First-principles data

Within r2SCAN meta-GGA, a-Co0.72Fe0.18B0.1 (remark: a learned potential made the glass; this method failed its lab check) is found to have a vibrational thermal conductivity at 300 K of 0.99 W/(m·K).

amorphous Fe58B24Co18 was studied in r2SCAN meta-GGA (remark: a learned potential made the glass; this method failed its lab check), where its vibrational thermal conductivity at 300 K equals 0.89 W/(m·K).

Within r2SCAN meta-GGA, a-Fe0.68B0.21Co0.11 (remark: a learned potential made the glass; this method failed its lab check) is found to have a vibrational thermal conductivity at 300 K of 0.92 W/(m·K).

Within r2SCAN meta-GGA, a-Co0.81Nb0.14Al0.05 (remark: a learned potential made the glass; this method failed its lab check) is found to have a vibrational thermal conductivity at 300 K of 0.89 W/(m·K).

a-Co0.44Fe0.36P0.2 was studied in r2SCAN meta-GGA (remark: a learned potential made the glass; this method failed its lab check), where its vibrational thermal conductivity at 300 K equals 0.87 W/(m·K).